Calculated properties

| crystal | symmetry | functional | remark | total spin moment per formula unit [μB] |
|---|---|---|---|---|
| Sr4MnO5 | #2 | r2SCAN+U | the magnetic order is undecided | 5.0 |
| Na2CuMnF6 | P4mm | r²SCAN | - | 0.00 |
| Fe7Co8Sb | #221 | r²SCAN | - | 35.58 |
| Tl2Cr3Te6 | #12 | r2SCAN+rVV10 | the magnetic order is undecided | 8.56 |
| TlVF6 | #132 | r²SCAN | - | 0.00 |
| ZrSb2 | Pnma | r²SCAN | - | 0.00 |
| LaNi2Si2 | #139 | r2SCAN+rVV10 | - | 0.00 |
| Hg7In | Fm-3m | r²SCAN | - | 0.00 |
| Ba2TaO3(BO3) | P-1 | r²SCAN | - | 0.00 |
| LiFeF6 | #148 | DD-PBE0 | other calculations of this phase find no net moment | 3.00 |
| Ca2PdGe3 | #191 | r²SCAN | - | 0.00 |
| Mg7Ge2Bi2 | #115 | HSE06 | - | 0.00 |